Simulation summary

When Hg₂O [Cmcm, #63] is calculated with r2SCAN+rVV10, the magnetic moment is 0.00 μB per atom. When CsCl-type MgTl is calculated with r2SCAN+rVV10, the magnetic moment is 0.00 μB per atom. We ran r²SCAN on TiV2B4C [P63/mmc] and found that its magnetic moment is 0.00 μB per atom. When Tl(PF₆)Ar₂ [P-3m1, #164] is calculated with r²SCAN, the magnetic moment is 0.00 μB per atom. When PuB [I4/mmm, #139] is calculated with PBE, the magnetic moment is 0.00 μB per atom. When Zr3Fe8Sn [P-4m2] is calculated with r²SCAN, the magnetic moment is 1.31 μB per atom. We ran r²SCAN on CdCr₃O₆ [R3, #146] and found that its magnetic moment is 0.00 μB per atom. We ran r2SCAN+rVV10 on Sm₃AgSiSe₄S₃ [P6₃, #173] (remark: 4f moments left out) and found that its magnetic moment is 0.00 μB per atom. We ran r²SCAN on ThNi4P2 [P42/mnm] (remark: the magnetic order is undecided) and found that its magnetic moment is 0.12 μB per atom. When MgBNi3 [Pm-3m] (on the lattice of MgCNi3) is calculated with LDA, the magnetic moment is 0.00 μB per atom. When Mg5Co [P63/mmc] is calculated with r²SCAN, the magnetic moment is 0.00 μB per atom. We ran r2SCAN+rVV10 on NaGd₄As₃S₂ [R-3m, #166] (remark: the magnetic order is undecided) and found that its magnetic moment is 1.40 μB per atom.